Computed values

LiVTe2 [C2/m] was studied in r²SCAN, where its real part of the dielectric function at 633 nm equals 9.2 and its Im(ε) at 633 nm equals 5.7.
Within r²SCAN, Ni₂ZnAl₂ intermetallic [P4/mbm] is found to have a real part of the dielectric function at 633 nm of -6.9 and an Im(ε) at 633 nm of 25.
Ca₃ZnIn₂ intermetallic [Cmmm] was studied in r²SCAN, where its real part of the dielectric function at 633 nm equals -6.4 and its Im(ε) at 633 nm equals 13.
Mg2NiGa2 [C2/m] was studied in r²SCAN, where its real part of the dielectric function at 633 nm equals -8.6 and its Im(ε) at 633 nm equals 16.
Within r²SCAN, Ca₂Pd₂Au intermetallic [Immm] is found to have a real part of the dielectric function at 633 nm of -3.9 and an Im(ε) at 633 nm of 11.
Within r²SCAN, Y₄Mg₃Au intermetallic [P4/mmm] is found to have a real part of the dielectric function at 633 nm of -3.1 and an Im(ε) at 633 nm of 16.
Within r²SCAN, ZrNiAl2 [Pnma] is found to have a real part of the dielectric function at 633 nm of -2.1 and an Im(ε) at 633 nm of 20.
Within r²SCAN, CaSc₄Pd₅ intermetallic [P4/mmm] is found to have a real part of the dielectric function at 633 nm of -5.3 and an Im(ε) at 633 nm of 5.2.